Calculated properties

scandium(III) telluride (Sc₂Te₃) (space group C2/m, #12) / r2SCAN+rVV10 / rms atomic displacement of scandium per Cartesian direction at 0 K 0.050 Å / rms atomic displacement of tellurium per Cartesian direction at 0 K 0.039 Å
cubic ZnS(110) on top of tetragonal CuGaS₂(110) / r2SCAN+rVV10 with HSE06 band edges / VBO (film relative to the substrate) -0.915 eV / CBO (film relative to the substrate) 0.306 eV
cubic MgSe₂(110) on top of skutterudite CoSb₃(110) / r2SCAN+rVV10 with HSE06 band edges / VBO (film relative to the substrate) -1.07 eV / CBO (film relative to the substrate) 0.81 eV
LiAg₃O₄ (space group P1̄, #2), (11̄1) surface plane / r2SCAN meta-GGA / work function φ 5.49 eV
K₂Mg₃Cl₈ (space group C2/m, #12) / r2SCAN+rVV10 / n(K 3p) per atom summed over filled states 6.0 / mean energy of the filled potassium 3p states measured from the valence band edge -11.08 eV / n(Cl 3p) per atom summed over filled states 5.8 / mean energy of the filled chlorine 3p states measured from the valence band edge -1.28 eV
CaNiAs (space group I4₁md, #109) / r2SCAN meta-GGA / DOS at E_F 0.47 per eV per atom
MgIn2S4 (space group I-42m), at 600 K / r2SCAN+rVV10 / κ_L 3.6 W/(m·K) / lattice thermal conductivity κ_l in the absence of isotopic disorder 3.6 W/(m·K) / polycrystalline lattice thermal conductivity (100 nm grain size) 2.4 W/(m·K) / lattice thermal diffusivity 2.2 mm²/s / C_V per unit volume 1.62 MJ/(m³ K) / heat-capacity-weighted anharmonic linewidth-to-frequency ratio in percent 3.1
Cd₄Te₃Se (space group Pmm2, #25) / r2SCAN with spin–orbit coupling (remark: The undoped crystal's own electrons and holes change the coefficient by 10 μV/K or more up to 10¹⁸ per cm³ at 900 K, and the second set's often at heavier doping and lower temperature too. Those values hang on the gap, and on giving electrons and holes the same relaxation time. r2SCAN usually makes a gap too narrow. HSE06 gives these bands a gap of 1.16 eV) / intrinsic conductivity normalised by the relaxation time τ at 600 K 0.0011 ×10¹⁸ per Ω m s / intrinsic conductivity normalised by the relaxation time τ at 900 K 0.028 ×10¹⁸ per Ω m s
LaAuSO₂ (space group P2₁, #4), -3.6% biaxial strain in (001), no Poisson relaxation / MACE-MPA-0 (machine-learned potential) / lowest optical-branch frequency at the BZ center (negative for an imaginary mode) 33.10 1/cm
Ba₆NiAu (space group P3̄1c, #163), lattice parameters set to Ba₆NiCu values / DFT (PBEsol) / elastic constant C33 29.62 GPa / elastic constant C44 8.28 GPa / ν_H 0.263 / longitudinal wave speed c_L in a polycrystal 2.316 km/s / transverse elastic wave velocity in the polycrystal 1.313 km/s / θ_D from the mean sound velocity 121.4 K
CdCo₃O₄ (space group R3m, #160) / PET-OMat-S (machine-learned potential) (remark: not the ground state) / lowest optical-branch frequency at the BZ center (negative for an imaginary mode) 39.44 1/cm
SrTiGe₂O₇ (space group C2, #5) / r2SCAN meta-GGA (remark: signs depend on the cell's orientation) / piezoelectric coefficient d14 5.6 pC/N / piezoelectric coefficient d16 5.8 pC/N / piezoelectric coefficient d21 1.1 pC/N / piezoelectric coefficient d22 -4.3 pC/N / piezoelectric coefficient d23 -2.8 pC/N / piezoelectric coefficient d25 0.7 pC/N
Ba₂CaPdO₆ (space group Fm3̄m, #225) / r2SCAN meta-GGA / highest ν_NQR(O) 1.63 MHz
La₂MgCrO₆ (space group P1̄, #2) / r2SCAN+U / electron effective mass 2.40 m₀
BeAl2O4 (space group Pnma), ion: O, by: vacancy, directions: 1 / a learned potential (on structures that it relaxed and DFT didn't) / diffusion barrier of oxygen vacancies along the easiest route, computed with a machine-learning force field (MLFF) 1.85 eV
BeZn₅Se₆ (space group P3m1, #156) / SOGGA / average electronic part of the relative permittivity 7.072 / polarization-averaged long-wavelength refractive index 2.659 / n_e − n_o 0.038
La6Ag5Au (space group Cmmm) / r2SCAN meta-GGA / calculated band gap with SOC 0.00 eV
ZrTi₂NiPd₃As₄ (space group Pm, #6) / r2SCAN meta-GGA / ħω_p 1.12 eV / rms band velocity at the Fermi level 2.30 ×10⁵ m/s / electrical resistivity times electron MFP 96.3 ×10⁻¹⁶ Ω m² / smallest principal plasma frequency 0.89 eV / highest plasma frequency ω_p in any direction 1.36 eV / ρ × λ (best axis) 69.7 ×10⁻¹⁶ Ω m²
rhombohedral tricalcium silicate / r2SCAN meta-GGA / electron effective mass 0.53 m₀
Y₄RuIn (space group F4̄3m, #216) / r2SCAN meta-GGA / DOS at E_F 0.74 per eV per atom
AgTaS₃ (space group Cmcm, #63) / HSE06 with spin–orbit coupling / smallest principal electron effective mass 0.39 m₀ / maximum electron effective mass m*_e,max over all directions 0.58 m₀ / conduction-band density-of-states effective mass 0.48 m₀ / effective density of states for electrons at T = 300 K 8.3e+18 cm⁻³ / m_h* 0.43 m₀ / effective mass of holes m_h along the lowest-mass direction 0.21 m₀
TiPdIn (space group P6₃/mmc, #194) / r2SCAN meta-GGA / density ρ 8.640 g/cm³ / average nearest-neighbour interatomic distance 2.711 Å / cell length a 4.642 Å / c 5.543 Å / average nearest-neighbor distance at the 11-coordinate In site 2.881 Å
CsTl₂TiBr₈ (space group P2/m, #10) / r2SCAN+rVV10 / shortest Ti–Br distance 2.51 Å / Br–Br nearest-neighbor distance 2.91 Å / shortest Tl–Br distance 3.21 Å / shortest Cs–Br distance 3.79 Å
Fe₃Ni (space group Cmmm, #65), (010) surface plane / r2SCAN meta-GGA / γ_surf 2.40 J/m²